DFT (r2SCAN) gives As2GeMg (#122) a unit-cell volume (16 atoms) of 394.4 Å³.
PBE+D3(BJ) predicts that γ-InSe (R3m) has a unit-cell volume (hexagonal axes) of 351.8 Å³ and a number of formula units Z of 6.
DFT (r2SCAN) gives HfZrPd intermetallic (#107) a unit-cell volume (Z = 2) of 118.0 Å³ and a volume per atom of 19.66 Å³.
PET-OMat-S (machine-learned potential) gives B2 CoTi a unit-cell volume (2 atoms) of 26.52 Å³.